Computed values

Task: estimate the r²SCAN+U result for columbite Nb₂CuO₆.
Answer: thermal-conductivity-weighted median phonon mean free path Λ_50 at 300 K (Boltzmann transport, r2SCAN with Hubbard U) 19.3 nm and four-phonon contribution to the total scattering rate of heat-carrying phonons at 300 K (BTE, r2SCAN+U) 7.2 %

Q: What does HSE06 give for PdNbSi (space group Pnma, orthorhombic) ((010) biaxial strain, ε = -2.4%)?
A: The theoretical band-gap energy is 0.00 eV.

Q: What does r²SCAN+U give for VAl₂Ac₃O₉ (space group P-3m1, trigonal)?
A: The Weiss temperature is -9.3 K.

Q: What does r2SCAN give for TaLiO₃ (space group P2₁3, cubic)?
A: The bulk modulus B is 129 GPa.
As measured, TaLiO3 (R3c) has a bulk modulus of 125.9 GPa (single crystal, 298 K, constant E, Reuss value from measured single-crystal elastic constants).

Q: What does r2SCAN give for Rh4ZnAl3 (space group Pmmm)?
A: The unscreened Drude plasma frequency ħω_p is 4.59 eV, the lowest principal unscreened plasma frequency is 4.39 eV, the lowest plasmon frequency is 19.74 eV, the α_s (opaque sample) is 46 %, the VLT (10 nm film) is 26 % and the width of the photon-energy range with hyperbolic dispersion is 0.00 eV.

Task: estimate the r²SCAN+U result for PuPaO₄ (space group R-3m, rhombohedral).
Answer: ΔE_f -3.97 eV/atom

Task: estimate the r2SCAN result for Nb10Si3B3 (space group Fmm2).
Answer: average QTAIM charge of Nb 0.83 e, average QTAIM charge of Si -1.38 e and average QTAIM charge of B -1.39 e

Task: estimate the HSE06 result for Ba₂KAs₅ (space group Cmc2₁, orthorhombic).
Answer: theoretical band-gap energy 0.74 eV